1. orthorhombic SnGeO4 [Cmmm], vacant germanium site: r2SCAN with HSE06 band edges trap level Et − Ev (3-/4-) 2.52 eV, trap depth Ec − Et (3-/4-) 0.45 eV
2. Sr3Al2P4 [C2/c], Co on Al's site: r2SCAN with HSE06 band edges trap level Et − Ev (1+/0) 0.25 eV, trap depth Ec − Et (1+/0) 1.73 eV, trap level Et − Ev (0/1-) 0.56 eV, trap depth Ec − Et (0/1-) 1.42 eV, trap level Et − Ev (1-/2-) 1.70 eV, trap depth Ec − Et (1-/2-) 0.28 eV
3. monoclinic Au3SnP7 [P2_1/m], vacant tin site: HSE06 trap level Et − Ev (0/1-) 0.02 eV, trap depth Ec − Et (0/1-) 0.46 eV, trap level Et − Ev (1-/2-) 0.07 eV, trap depth Ec − Et (1-/2-) 0.41 eV
4. alpha-quartz SiO2 [P3_221], boron atom occupying a silicon lattice site adjacent to a fluorine atom occupying an oxygen lattice site: r2SCAN (remark: B_Si–F_O(-2) has rearranged away from the named sites) trap level Et − Ev (0/2-) 6.38 eV
5. trigonal BaGaSnH [P3m1], tin antisite on the gallium site: r2SCAN with HSE06 band edges (remark: further charges may be stable) trap level Et − Ev (1+/1-) 0.74 eV, trap depth Ec − Et (1+/1-) 0.08 eV
6. monoclinic Cs3Al2Sb3 [P2_1/m], chromium atom occupying an aluminum lattice site: r2SCAN+rVV10 with HSE06 band edges (remark: further charges may be stable) trap level Et − Ev (1+/0) 0.43 eV, trap depth Ec − Et (1+/0) 0.83 eV, trap level Et − Ev (0/1-) 0.73 eV, trap depth Ec − Et (0/1-) 0.53 eV
7. trigonal Ba3MgNb2O9 [P-3m1], fluorine atom occupying an oxygen lattice site, 6i site at (0.17, 0.83, 0.67): r2SCAN with HSE06 band edges (remark: further charges may be stable) trap level Et − Ev (1+/0) 3.81 eV
8. rhombohedral HgIn4P4S [R3m], magnesium atom occupying an indium lattice site, Wyckoff site 3a, x = 0, y = 0, z = 0.6: HSE06 trap level Et − Ev (0/1-) 0.04 eV, trap depth Ec − Et (0/1-) 1.13 eV